Task: estimate the r²SCAN+rVV10 result for Hf₃GeN in No. 63.
Answer: plasma frequency for light polarized along a 4.57 eV, Drude plasma frequency for E ∥ b 2.46 eV, Drude plasma frequency for E ∥ c 2.92 eV and largest principal plasma frequency 4.57 eV